We ran PET-OMat-S (machine-learned potential) on CuAu-ordered AlGaN2 (space group P-4m2) and found that its unit cell volume is 44.76 Å³ and its number of formula units Z is 1. When tetragonal LaRhAl₄Si₂ (space group P4/mmm, tetragonal) is calculated with PET-OMat-S (machine-learned potential), the unit-cell volume is 147.5 Å³ and the number of formula units Z is 1. When cubic Rb₂NaVCl₆ (space group Fm3̄m, cubic) is calculated with r2SCAN+rVV10, the cell volume is 1029 Å³ and the number of atoms in the cell is 40. When YScN2 (space group P4/mmm) is calculated with DFT (r2SCAN), the unit cell volume (Z = 1) is 52.70 Å³. We ran DFT (PBEsol) on ThCr2Si2-type LaCo₂P₂ and found that its conventional cell volume (10 atoms) is 153.8 Å³. When tetragonal Li₂TaNbO₆ (space group P4/m, tetragonal) is calculated with DFT (PBEsol), the unit-cell volume (10 atoms) is 112.6 Å³ and the volume per atom is 11.26 Å³. When rhombohedral holmium oxyfluoride (HoOF) (space group R3̄m, rhombohedral) is calculated with SevenNet-l3i5 (machine-learned potential), the unit cell volume (hexagonal axes) is 237.9 Å³ and the number of formula units Z is 6. We ran PW91 on hexagonal ReB2 (space group P63/mmc) and found that its unit cell volume (Z = 2) is 55.05 Å³ and its volume per atom is 9.175 Å³. We ran PET-OMat-S (machine-learned potential) on cubic Li₆VBr₂Cl₆ (space group Fm3̄m, cubic) and found that its unit cell volume is 1174 Å³ and its number of formula units Z is 4. We ran PET-MAD-S 1.6 (machine-learned potential) on monoclinic SrP₄ (space group P2₁/c, monoclinic) and found that its unit cell volume is 255.5 Å³, its number of atoms in the cell is 10 and its volume per atom is 25.55 Å³. When rhombohedral ordered Mg₀.₇₅Zn₀.₂₅S (space group R3m, rhombohedral) is calculated with DFT (PBEsol), the unit cell volume (hexagonal axes, 24 atoms) is 519.3 Å³. We ran DFT (r2SCAN) on trigonal NaLi₂LuP₂ (space group P3̄m1, trigonal) and found that its volume of the unit cell is 102.7 Å³, its number of atoms in the cell is 6 and its volume per atom is 17.11 Å³. When tetragonal Pb₂HfSnO₆ (space group I4mm, tetragonal) is calculated with AM05, the unit cell volume (20 atoms) is 281.8 Å³. When cubic Ir₂CdGa (space group Fm3̄m, cubic) is calculated with DFT (LDA), the unit cell volume (Z = 4) is 236.0 Å³. We ran r2SCAN+D3(BJ)-ATM on monoclinic Ag₂In₂SeS₃ (space group C2, monoclinic) and found that its unit cell volume is 401.4 Å³ and its number of formula units Z is 2. When monoclinic CoNiAg₂Cu₄ (space group Pm, monoclinic) is calculated with DFT (PBEsol), the cell volume (Z = 1) is 100.7 Å³.